DFT results

r²SCAN gives Hf3N [P6322] a theoretical density of 13.13 g/cc, a formation energy ΔEcp relative to the most competing phases of -17 meV/atom, an E_coh of 7.02 eV per atom and a Fermi-level density of states of 0.24 per eV per atom. r²SCAN gives Hf₃ScN [No. 156] a theoretical density of 10.78 g/cc, a formation energy ΔEcp relative to the most competing phases of 52 meV/atom, an E_coh of 6.41 eV per atom and a Fermi-level density of states of 0.48 per eV per atom. r²SCAN gives BiSbTe2Se [R3m] a theoretical density of 6.61 g/cc, a formation energy ΔEcp relative to the most competing phases of 1 meV/atom and an E_coh of 2.64 eV per atom. PBEsol gives Ni5Ge3 [C2/c] a theoretical density of 8.86 g/cc, a formation energy ΔEcp relative to the most competing phases of -5 meV/atom and a Fermi-level density of states of 0.61 per eV per atom. r²SCAN gives InNi₂PbO₆ [No. 146] a theoretical density of 8.02 g/cc, a formation energy ΔEcp relative to the most competing phases of 44 meV/atom, an E_coh of 4.39 eV per atom and a Fermi-level density of states of 0.17 per eV per atom. PBEsol gives BiPdCe [No. 194] a theoretical density of 10.40 g/cc, an average nearest-neighbor distance of 2.916 Å, a cell length a of 4.707 Å, a lattice constant c of 7.584 Å and a mean Bi-site bond distance (CN = 3) of 2.717 Å. r²SCAN gives Sc₂O₂S [No. 194] a theoretical density of 3.78 g/cc, a formation energy ΔEcp relative to the most competing phases of -34 meV/atom and an E_coh of 6.68 eV per atom. r²SCAN+U predicts that CuNaO₂ [No. 63] has a theoretical density of 4.26 g/cc and a formation energy ΔEcp relative to the most competing phases of 6 meV/atom. r²SCAN+rVV10 predicts that MgCu₂GeTe₃S [No. 8] has a theoretical density of 5.20 g/cc, a formation energy ΔEcp relative to the most competing phases of 118 meV/atom and an E_coh of 3.47 eV per atom. r²SCAN+rVV10 gives VO₅P [No. 12] (remark: elastically unstable) a theoretical density of 3.35 g/cc. r²SCAN gives WRu₂Si [No. 139] a theoretical density of 12.36 g/cc, a formation energy ΔEcp relative to the most competing phases of 290 meV/atom, an E_coh of 6.38 eV per atom and a Fermi-level density of states of 0.67 per eV per atom. r²SCAN predicts that AuI [No. 138] has a theoretical density of 7.78 g/cc, a formation energy ΔEcp relative to the most competing phases of -31 meV/atom and an E_coh of 2.43 eV per atom. As measured, it has a density of 8.25 g/cm³ (293 K, pycnometry) and a cohesive energy of 117.4 kcal/mol (298 K).